Compound & Symmetry & Method & Result \\
\hline
triclinic Pb$_2$IrBr$_8$ & P$\bar{1}$ & r2SCAN+rVV10 & conduction-band effective mass at 8° to the b direction 1.1 m0; electron effective mass m$_e$* at 11° from a 6.2 m0; m$_e$* at 4° from the ab-plane normal 32 m0 \\
orthorhombic dirhodium trisulfide & Pbcn & DFT (r2SCAN) & m$_e$* along a 0.82 m0; electron effective mass along c 1.1 m0; electron effective mass along the b axis 4.1 m0 \\
trigonal manganous bromide & P$\bar{3}$m1 & r2SCAN+U+rVV10 & m$_e$* (∥ ab) 1.0 m0 \\
monoclinic Cs$_2$CeAcSe$_4$ & P2/m & r2SCAN+rVV10 & electron effective mass along the b axis 13 m0; m$_e$* along a 31 m0 \\
monoclinic Rb$_2$PbSi$_2$O$_7$ & C2/c & DFT (r2SCAN) & electron effective mass m$_e$* at 7° from a 0.59 m0; electron effective mass along the b axis 0.90 m0; m$_e$* at 7° from the ab-plane normal 1.0 m0 \\
U2O2Cl5 & Cmmm & r2SCAN+U & electron effective mass along the b axis 1.5 m0; m$_e$* along a 3.7 m0 \\
Na2BaCeCl8 & P2/m & r2SCAN+rVV10 & electron effective mass along c 5.6 m0 \\
orthorhombic SmYS$_2$Br$_2$ & Pmm2 & r2SCAN+rVV10 & m$_e$* along a 0.68 m0; electron effective mass along c 0.98 m0; electron effective mass along the b axis 1.8 m0 \\